Simulation summary

Compound  Symmetry  Functional  Remark  Result
RuOsNa2F12  No. 5  SevenNet-0 (machine-learned potential)  -  cell volume 501.2 Å³; number of atoms in the cell 32
CuAl2-type NiTa2  -  PBEsol  -  cell volume (Z = 4) 182.5 Å³
Tl9Cs5  No. 189  r²SCAN  -  cell volume 1811 Å³; number of atoms in the cell 42
NbMoAs2  P-6m2  AM05  -  cell volume 65.77 Å³; number of formula units Z 1; volume per atom 16.44 Å³
CrAgKO4  No. 82  PBEsol  -  cell volume (14 atoms) 276.5 Å³; volume per atom 19.75 Å³
barium selenite (BaSeO3)  No. 11  PBEsol  -  cell volume 170.2 Å³; number of formula units Z 2
HgTe  F-43m  SevenNet-0 (machine-learned potential)  -  cell volume (8 atoms) 296.1 Å³
ZnHfO3  R-3  PBEsol  -  cell volume (hexagonal axes, Z = 6) 343.3 Å³; volume per atom 11.44 Å³
ordered Cd0.2Zn0.8Se0.4Te0.6  No. 160  r²SCAN  -  cell volume (hexagonal axes, 30 atoms) 823.0 Å³
GaAlN2  No. 166  r²SCAN  -  cell volume (hexagonal axes) 106.6 Å³; number of formula units Z 3; volume per atom 8.884 Å³
PaBa2RbS5  No. 71  r²SCAN+rVV10  -  cell volume 583.7 Å³; number of formula units Z 2
Pd3BaSb  No. 74  r²SCAN  -  cell volume 481.0 Å³; number of atoms in the cell 20
CrYF6  No. 148  r²SCAN50  -  cell volume (hexagonal axes) 396.7 Å³; number of formula units Z 3; volume per atom 16.53 Å³
Zn4VTi  No. 216  r²SCAN  not the ground state  cell volume (Z = 4) 346.3 Å³
ordered Ti0.5Zr0.5O2  No. 166  PBEsol  -  cell volume (hexagonal axes, 18 atoms) 179.8 Å³
antiperovskite SnSc3C  -  PBEsol  -  cell volume 90.16 Å³; number of formula units Z 1